{"formula": "Na5H4F", "sg": "C2/m", "xc": "GGA-PBEsol", "electron band mass [m0]": 0.54}